rhombohedral CdCaSe$_{2}$ (space group R$\bar{3}$m, #166); r2SCAN; volume of the unit cell (hexagonal axes): 296.2 Å³; number of atoms in the cell: 12
CaTaFe4 (space group F-43m); MACE-MPA-0 (machine-learned potential); volume of the unit cell (24 atoms): 350.3 Å³; volume per atom: 14.60 Å³
orthorhombic FeMnGe (space group Cmcm, #63); r2SCAN (remark: doubtful); volume of the unit cell: 156.9 Å³; number of formula units Z: 4
orthorhombic InScN$_{2}$ (space group Pmmn, #59); RPBE; volume of the unit cell (8 atoms): 100.7 Å³
tetragonal VLiO$_{2}$ (space group I4$_{1}$/amd, #141); r²SCAN+U; volume of the unit cell (Z = 4): 140.5 Å³
CaAgAs (space group P-6m2); HSE06; volume of the unit cell (3 atoms): 69.79 Å³
monoclinic PtRhSr$_{4}$ (space group C2/c, #15); r2SCAN; volume of the unit cell (Z = 4): 777.1 Å³
trigonal Ni$_{2}$AlRu$_{3}$ (space group P3m1, #156); HSE06; volume of the unit cell: 75.07 Å³; number of formula units Z: 1
monoclinic SiAs (space group C2/m); HSE06+D3; volume of the unit cell: 508.1 Å³; number of atoms in the cell: 24
trigonal Al$_{2}$GaSb$_{3}$ (space group P3m1, #156); PBEsol; volume of the unit cell (Z = 1): 174.5 Å³
orthorhombic Al$_{2}$GaBN$_{4}$ (space group Aem2, #39); PBE; volume of the unit cell: 306.3 Å³; number of atoms in the cell: 32; volume per atom: 9.571 Å³
trigonal Sc$_{3}$SiTe$_{2}$ (space group P$\bar{3}$m1, #164); r2SCAN; volume of the unit cell: 144.1 Å³; number of atoms in the cell: 6
NiAs-type NiS; r²SCAN+rVV10; volume of the unit cell: 55.44 Å³; number of formula units Z: 2
Pd12In2AlGa (space group I4/mmm); PBEsol; volume of the unit cell: 479.5 Å³; number of atoms in the cell: 32
Ti2PtPd (space group Cmmm); PBEsol; volume of the unit cell (8 atoms): 119.5 Å³; volume per atom: 14.93 Å³
rhombohedral Ga$_{4}$InP$_{5}$ (space group R3m, #160); PBEsol; volume of the unit cell (hexagonal axes): 633.8 Å³; number of formula units Z: 3